Calculated properties

V2(PO4)3 (space group P21/c) | r2SCAN+U | E_above_hull: 27 meV/atom | mass density: 3.15 g cm⁻³
GeV4S8 (space group F-43m) | DFT-r2SCAN | E_above_hull: 4 meV/atom | cohesive energy Ec: 4.59 eV/atom | mass density: 3.77 g cm⁻³; vs expt.: density = 3.932 g/cm³ (cubic, calculated from X-ray cell)
Br5Cs2FPa (space group I4mm, #107) | r2SCAN+rVV10 | E_above_hull: 39 meV/atom | cohesive energy Ec: 4.10 eV/atom | mass density: 4.64 g cm⁻³ | DFT+SOC formation energy: -2.238 eV/atom
manganese niobium oxide MnNb3O8 (space group Cm, #8) | r2SCAN+U | E_above_hull: 60 meV/atom | mass density: 4.65 g cm⁻³
radium rhodium oxide Ra3RhO6 (space group C2/m, #12) | DFT-r2SCAN | E_above_hull: 28 meV/atom | cohesive energy Ec: 4.67 eV/atom | mass density: 8.19 g cm⁻³ | DFT+SOC formation energy: -1.984 eV/atom
gadolinium zinc arsenide GdZn3As3 (space group P6_3/mmc, #194) | DFT-r2SCAN | E_above_hull: 0.0 meV/atom | cohesive energy Ec: 3.11 eV/atom | mass density: 6.38 g cm⁻³
BaF6Te (space group C2/m, #12) | DFT-r2SCAN | E_above_hull: 149 meV/atom | cohesive energy Ec: 4.07 eV/atom | mass density: 3.10 g cm⁻³ | DFT+SOC formation energy: -2.863 eV/atom
potassium silver tin selenide K2Ag2SnSe4 (space group P2/c, #13) | r2SCAN+rVV10 | E_above_hull: 0.0 meV/atom | cohesive energy Ec: 3.24 eV/atom | mass density: 4.89 g cm⁻³ | DFT+SOC formation energy: -0.747 eV/atom; vs expt.: K2Ag2SnSe4 (monoclinic): density = 4.845 g/cm³ (single crystal, X-ray density)